First-principles data

At the r²SCAN+rVV10 with HSE06 band edges level, Te vacancy in Cd4Te2SeS (I-42m) (remark: further charges may be stable) shows a transition level above valence band (+2/0) of 0.73 eV and a transition level below conduction band (+2/0) of 0.65 eV.

According to DD-RSH-CAM, a V_Te center in monoclinic TeSe5 (C2) (remark: From another starting structure this defect rearranged the whole cell, so a lower form exists, its energies are upper limits, and its levels may be wrong) has a transition level above valence band (+2/+1) of 0.12 eV, a transition level below conduction band (+2/+1) of 1.23 eV, a transition level above valence band (+1/0) of 0.44 eV, a transition level below conduction band (+1/0) of 0.91 eV, a transition level above valence band (0/-1) of 0.45 eV and a transition level below conduction band (0/-1) of 0.89 eV.

According to r2SCAN, the As_N-N_i complex in GaN has a transition level above valence band (+1/0) of 1.27 eV.

At the HSE06 level, Si vacancy in Ca2TiSnSi2O10 (P-1) (remark: further charges may be stable) shows a transition level above valence band (-1/-4) of 2.78 eV and a transition level below conduction band (-1/-4) of 2.27 eV.

According to HSE06, an Y_i center in tetragonal YOF has a transition level above valence band (0/-1) of 5.88 eV and a transition level below conduction band (0/-1) of 0.75 eV.

According to r²SCAN with HSE06 band edges, an As_Si center in monoclinic BaSiP2O8 (C2/m) has a transition level above valence band (-2/-3) of 6.12 eV and a transition level below conduction band (-2/-3) of 1.28 eV.

At the r²SCAN with HSE06 band edges level, K on Ba's site in cubic BaF2 (Fm-3m) (remark: further charges may be stable) shows a transition level above valence band (0/-1) of 2.45 eV and a transition level below conduction band (0/-1) of 6.31 eV.

According to DD-RSH-CAM, a Li_Mg center in zinc-blende MgTe (remark: further charges may be stable) has a transition level above valence band (+1/0) of 0.73 eV, a transition level below conduction band (+1/0) of 3.30 eV, a transition level above valence band (0/-1) of 0.84 eV and a transition level below conduction band (0/-1) of 3.20 eV.

At the r²SCAN with HSE06 band edges level, F on S's site in wurtzite ZnS (P63mc) (remark: further charges may be stable) shows a transition level above valence band (+1/-1) of 2.55 eV and a transition level below conduction band (+1/-1) of 0.89 eV.

According to HSE06, Sc on Si's site in thortveitite (Sc2Si2O7) (C2/m) has a transition level above valence band (+1/0) of 0.43 eV, a transition level below conduction band (+1/0) of 5.96 eV, a transition level above valence band (0/-1) of 1.11 eV and a transition level below conduction band (0/-1) of 5.28 eV.

According to HSE06, a V_C center in tetragonal CaC2 (I4/mmm) has a transition level above valence band (+1/0) of 1.57 eV and a transition level below conduction band (+1/0) of 1.04 eV.

According to HSE06, a Si_Al center in rhombohedral ordered In0.5Al0.5Sb (R3m) has a transition level above valence band (+1/0) of 1.12 eV and a transition level below conduction band (+1/0) of 0.04 eV.

According to HSE06, a Zr_Sm center in rhombohedral SmNaSe2 (R-3m) (remark: further charges may be stable; 4f levels left out) has a transition level above valence band (+1/0) of 2.16 eV and a transition level below conduction band (+1/0) of 0.38 eV.

At the HSE06 level, a B_S center in rhombohedral NaBS2 (R-3c) (site 18e at 0.88 0 0.25) shows a transition level above valence band (+2/+1) of 0.50 eV, a transition level below conduction band (+2/+1) of 3.00 eV, a transition level above valence band (+1/0) of 0.91 eV, a transition level below conduction band (+1/0) of 2.59 eV, a transition level above valence band (0/-1) of 1.81 eV and a transition level below conduction band (0/-1) of 1.68 eV.

According to r2SCAN, a Co_i center in amorphous O-Ti (33.3 at.% Ti, balance O) (mean over sites) (remark: the same calculation in HSE06 failed its lab check; a learned potential made the glass) has a transition level above valence band (+3/+2) of 1.06 eV, a transition level above valence band (+2/+1) of 2.52 eV, a transition level above valence band (+1/0) of 2.85 eV and a transition level above valence band (+2/0) of 2.68 eV.

At the DD-RSH-CAM level, O vacancy in orthorhombic-I ZrO2 (Pbca) (site 8c at 0.13 0.71 0.37) (remark: further charges may be stable) shows a transition level above valence band (+2/+1) of 4.37 eV, a transition level below conduction band (+2/+1) of 1.92 eV, a transition level above valence band (+1/0) of 4.83 eV and a transition level below conduction band (+1/0) of 1.46 eV.

According to r2SCAN, the B_C-H_i complex in 4H-SiC (remark: at or just beyond a band edge in HSE06) has a transition level above valence band (+1/0) of -0.19 eV.

At the HSE06 level, the Cl_Se-Re_W complex in 2H-WSe2 shows a transition level above valence band (+2/+1) of 0.23 eV, a transition level below conduction band (+2/+1) of 1.22 eV, a transition level above valence band (+1/0) of 0.71 eV and a transition level below conduction band (+1/0) of 0.74 eV.

According to HSE06, a Te_As center in orthorhombic Sr3As4 (Fdd2) (site 16b at 0.09 0.33 0.48) has a transition level above valence band (+1/0) of 0.58 eV, a transition level below conduction band (+1/0) of 0.56 eV, a transition level above valence band (0/-1) of 0.81 eV and a transition level below conduction band (0/-1) of 0.34 eV.

At the DD-RSH-CAM level, O vacancy in Ag2ScInO4 (P-3m1) (site 2d at 1/3 2/3 0.08) (remark: further charges may be stable) shows a transition level above valence band (+2/+1) of 1.32 eV, a transition level below conduction band (+2/+1) of 1.59 eV, a transition level above valence band (+1/0) of 2.12 eV and a transition level below conduction band (+1/0) of 0.80 eV.

According to HSE06, a Si_P center in monoclinic Cu2P7 (C2/m) (site 8j at 0.02 0.25 0.58) has a transition level above valence band (0/-1) of 0.16 eV and a transition level below conduction band (0/-1) of 1.12 eV.

At the r²SCAN with HSE06 band edges level, Pt on Al's site in wurtzite AlN (P63mc) shows a transition level above valence band (+3/+2) of 0.17 eV, a transition level below conduction band (+3/+2) of 5.43 eV, a transition level above valence band (+2/+1) of 0.87 eV, a transition level below conduction band (+2/+1) of 4.73 eV, a transition level above valence band (+1/0) of 1.83 eV and a transition level below conduction band (+1/0) of 3.77 eV.

According to HSE06, the C_O-W_In complex in bixbyite In2O3 (Ia-3) (remark: the host may rearrange around C_O–W_In(+8); C_O–W_In(+8) may not be converged; C_O–W_In(+7) has rearranged away from the named sites; the host may rearrange around C_O–W_In(+7); C_O–W_In(+7) may not be converged; a level of C_O–W_In may be missing) has a transition level above valence band (+8/+7) of 0.29 eV and a transition level below conduction band (+8/+7) of 2.31 eV.

According to r²SCAN with HSE06 band edges, a H_i center in monoclinic Zn2Si2As3P (C2) has a transition level above valence band (+1/-1) of 0.94 eV and a transition level below conduction band (+1/-1) of 0.85 eV.